Computed values

| Crystal | Symmetry | Functional | Remark | Result |
|---|---|---|---|---|
| HfTiGe | R3m | PET-OMat-S (machine-learned potential) | without LO-TO splitting | highest Γ-point phonon frequency 277 cm^-1 |
| NH4ICl2 | P-421m, #113 | r²SCAN+D4 | - | net magnetization 0.0 μB/atom |